Sc2InN3 (space group No. 139) / PET-OMAD-S (machine-learned potential) (remark: without LO-TO splitting) / highest zone-center phonon frequency: 572 cm⁻¹